Computed values

NbLuSe₄ (space group C2/c) / r2SCAN / volume of the conventional unit cell (Z = 4): 580.6 Å³
CdSiO₃ (space group R3̄) / PET-OMat-S (machine-learned potential) / volume of the conventional unit cell (hexagonal axes, Z = 6): 323.6 Å³
Al₃CuCo (space group P3m1) / PBE / volume of the conventional unit cell (Z = 1): 71.24 Å³ / volume per atom: 14.25 Å³
GaCu₂AgTe₄ (space group Amm2) / PET-OMat-S (machine-learned potential) / volume of the conventional unit cell: 452.3 Å³ / number of formula units Z: 2
GeO₂ (space group Fddd) / rigid-ion Morse (force field) / volume of the conventional unit cell (Z = 8): 244.5 Å³
GaPdY₄ (space group C2/c) / r2SCAN / volume of the conventional unit cell (Z = 4): 648.2 Å³
AgC₂Sb (space group P2₁/m) / r²SCAN+rVV10 / volume of the conventional unit cell: 183.0 Å³ / number of atoms in the cell: 8
K2SiGeH6 (space group Pm) / MACE-MPA-0+D3(BJ) (machine-learned potential) / volume of the conventional unit cell: 160.9 Å³ / number of formula units Z: 1
Hg4ZnSSe4 (space group R3m) / Stillinger-Weber (force field) / volume of the conventional unit cell (hexagonal axes): 789.8 Å³ / number of formula units Z: 3 / volume per atom: 26.32 Å³
LiMnGe (space group F-43m) / r2SCAN / volume of the conventional unit cell: 215.2 Å³ / number of atoms in the cell: 12 / volume per atom: 17.93 Å³
In₄Ag₄TiZr₃ (space group P4̄3m) / r2SCAN / volume of the conventional unit cell: 266.0 Å³ / number of atoms in the cell: 12
LaAlBr6 (space group Fm-3m) / r2SCAN / volume of the conventional unit cell (Z = 4): 1272 Å³ / volume per atom: 39.75 Å³
NiSe₂ (space group P6₃mc) / r²SCAN+D3(BJ) / volume of the conventional unit cell (Z = 2): 111.0 Å³ / volume per atom: 18.50 Å³
Sn₂GeSi₅ (space group Pm) / GFN1-xTB (tight binding) / volume of the conventional unit cell: 194.1 Å³ / number of formula units Z: 1
Al₂Rh (space group P4/mmm) / revPBE / volume of the conventional unit cell: 51.88 Å³ / number of atoms in the cell: 3
VSc₃N₄ (space group Cmmm) / MACE-MPA-0 (machine-learned potential) / volume of the conventional unit cell (16 atoms): 169.8 Å³
ZrPtSe₄ (space group P3̄m1) / LDA / volume of the conventional unit cell: 256.8 Å³ / number of atoms in the cell: 12
zinc-blende GaP (space group F-43m) / WC / volume of the conventional unit cell (8 atoms): 164.8 Å³
AuLiTe (space group Fddd) / PET-OMAD-S (machine-learned potential) / volume of the conventional unit cell (Z = 16): 1221 Å³ / volume per atom: 25.44 Å³
Rh₅Hf₃ (space group Pbam) / PBEsol / volume of the conventional unit cell: 253.5 Å³ / number of atoms in the cell: 16
LiAsSe₂ (space group R3m) / PET-OMAD-S (machine-learned potential) / volume of the conventional unit cell (hexagonal axes, Z = 3): 247.6 Å³
PaThCN (space group P4/mmm) / r2SCAN / volume of the conventional unit cell: 68.12 Å³ / number of atoms in the cell: 4
AgIrBa₂N (space group P4/mmm) / r²SCAN-L / volume of the conventional unit cell: 128.0 Å³ / number of atoms in the cell: 5
hawleyite (CdS) / optB86b-vdW / volume of the conventional unit cell (8 atoms): 201.9 Å³
GaTi₄C₂O (space group P6̄m2) / HSE06 / volume of the conventional unit cell: 92.84 Å³ / number of formula units Z: 1 / volume per atom: 11.61 Å³
K2CuBiBr6 (space group Fm-3m) / PBE / volume of the conventional unit cell: 1351 Å³ / number of atoms in the cell: 40 / volume per atom: 33.78 Å³
rhombohedral Ni3Se2 (space group R32) / MACE-MPA-0 (machine-learned potential) / volume of the conventional unit cell (hexagonal axes, 15 atoms): 228.1 Å³
Ti₃B₂ (space group P4/mbm) / r2SCAN / volume of the conventional unit cell: 118.3 Å³ / number of atoms in the cell: 10
V₃ZrC₄ (space group R3̄m) / PBEsol / volume of the conventional unit cell (hexagonal axes, 24 atoms): 231.9 Å³
PdFr₂Br₄ (space group Cmce) / r²SCAN+rVV10 / volume of the conventional unit cell (Z = 4): 1038 Å³ / volume per atom: 37.08 Å³
Sn₃Ca₂GeP₄ (space group R3̄m) / r2SCAN / volume of the conventional unit cell (hexagonal axes): 1451 Å³ / number of formula units Z: 6
scheelite WCaO₄ / HSE06 / volume of the conventional unit cell: 317.3 Å³ / number of atoms in the cell: 24